Calculated properties

Within r2SCAN+rVV10, Ba3Ag2S4 (C2/m) (remark: without LO-TO splitting) is found to have a top optical phonon of 257 cm⁻¹.
Al2Pd2PtZn (Pmc2_1, orthorhombic) was studied in DFT-r2SCAN, where its bulk modulus equals 176 GPa.
Within r2SCAN+rVV10, La4Pd3Sb8 (P-4m2, tetragonal) is found to have a colour CIELAB (L*) of 71, a colour CIELAB (a*) of 3, a colour CIELAB (b*) of 4 and a colour CIELAB (C*) of 5.
Within r2SCAN+rVV10, PdSbTe4 (P2/m, monoclinic) is found to have a volume of 27.8 Å³ per atom.
V_Al^{×} (8-fold site) in Al3CuRu2 (P4/nmm, tetragonal) (24-atom supercell, elemental reference states) was studied in r2SCAN+SOC (remark: doubtful: it includes the strain energy of another functional's geometry), where its defect formation energy equals 2.41 eV.
Be4H2O9Si2 (Cmc2_1, orthorhombic) was studied in DFT-r2SCAN (remark: signs depend on the cell's orientation), where its ions' part of the Pockels coefficient (r33) equals 0.87 pm/V, its ions' part of the Pockels coefficient (r23) equals 0.31 pm/V, its ions' part of the Pockels coefficient (r13) equals 0.25 pm/V, its ions' part of the Pockels coefficient (r42) equals -0.05 pm/V and its ions' part of the Pockels coefficient (r51) equals -0.02 pm/V.
Au6InLi (P-6m2, hexagonal) was studied in DFT-r2SCAN, where its resistivity times mean free path along worst axis equals 13.0 ×10⁻¹⁶ Ω m².
Within r2SCAN+rVV10, CoGaS5Ta (P3m1, trigonal) (remark: the magnetic order is undecided) is found to have a largest atomic moment of 0.31 μB, a magnetisation of 0.05 T, a size of the spin polarisation at Fermi level of 65 % and a lead of parallel spins over the best other order of 0.0 meV per magnetic atom.
Within DFT-r2SCAN, K5O6Te (C2/m, monoclinic) is found to have a states at the Fermi level of 0.74 per eV per atom.
CaF6He2Ti (Fm-3m, cubic) was studied in DFT-r2SCAN (remark: doubtful), where its hole mass (harmonic mean over directions) equals 4.639 m_e.
Within r2SCAN+rVV10 with HSE06 band edges, S_i in ordered ZnTe0.8S0.2 (Imm2, orthorhombic) (remark: further charges may be stable) is found to have a transition level above valence band (0/-2) of 1.70 eV and a transition level below conduction band (0/-2) of 0.27 eV.
cubic ClCsO4 was studied in DFT-r2SCAN, where its bulk modulus equals 14 GPa. Measurements on ClCsO4 (Pnma) find a bulk modulus of 15 GPa.
Within DFT-r2SCAN, Ca2BN2F (Pnma) is found to have a bulk over shear modulus of 2.69, a longitudinal sound speed of 6.76 km/s, a transverse sound speed of 3.37 km/s, a mean sound speed of 3.78 km/s, a Debye temperature of 469 K and a minimum lattice thermal conductivity of 1.3 W/(m K).
Within DFT-r2SCAN, O6Rh2W (P4_2/mnm, tetragonal) is found to have a density of 8.31 g/cm³, an energy above competing phases of -5 meV/atom and a cohesive energy of 5.50 eV/atom.
C24H26N4O6S2 (P-1, triclinic) was studied in DFT-HSE06, where its calculated least direct gap equals 2.68 eV and its calculated band gap with spin-orbit coupling equals 2.62 eV.
RbTlUBr6 (P-31c) was studied in r2SCAN+U, where its energy of formation equals -1.59 eV per atom.